Task: estimate the HSE06 result for ZnMgCaP2 [P3m1, #156].
Answer: magnetic moment 0.00 μB/formula unit

Task: estimate the HSE06 result for Ni6Pt3Pd [Pm, #6] (remark: another spin order may be lower).
Answer: net magnetic moment 7.83 μB/formula unit

Q: What does r2SCAN give for Eu2Ta2O7Cl2 [C2/m] (remark: the magnetic order is undecided)?
A: The magnetic moment is 12.00 μB per formula unit.

Q: What does r²SCANh give for Ga24In7BN32 [P-43m, #215]?
A: The net magnetic moment is 0.00 μB per formula unit.

Q: What does r2SCAN give for EuWON2 [P4/mmm]?
A: The total magnetic moment per formula unit is 6.57 μB.

Task: estimate the r²SCAN+rVV10 result for Cs2Br5Cl [P2_1/m, #11].
Answer: magnetic moment 0.00 μB per formula unit

Task: estimate the PBEsol result for Cd2Zn4NiFe [P4/mmm, #123] (remark: another spin order may be lower).
Answer: magnetic moment per formula unit 2.18 μB

Q: What does r2SCAN give for Ni3Ca2P4 [P-4m2, #115]?
A: The total magnetic moment is 0.00 μB/formula unit.

Q: What does r²SCAN+U give for LiMn2(P2O7)2 [P1]?
A: The magnetic moment is 7.00 μB/formula unit.

Task: estimate the r2SCAN result for theta-Ga2Cu [P4/mmm, #123].
Answer: total spin moment 0.00 μB/formula unit

Task: estimate the PBEsol+U result for CaLa2VO6 [R-3].
Answer: magnetic moment per formula unit 1.0 μB

Q: What does PBEsol+U give for ZnCr2O4 [I41/amd]?
A: The total magnetic moment is 0.00 μB/formula unit.

Task: estimate the r²SCAN+rVV10 result for LiCuSc2Se4 [R-3m].
Answer: total magnetic moment 0.00 μB/formula unit

Task: estimate the r2SCAN result for AgRbF4 [I4/mcm, #140].
Answer: total spin moment 0.00 μB per formula unit

Task: estimate the r2SCAN result for Al2ZnTa [P4/mmm, #123].
Answer: total magnetic moment per formula unit 0.00 μB

Task: estimate the r²SCAN+rVV10 result for InS [C2/m, #12].
Answer: magnetic moment per formula unit 0.00 μB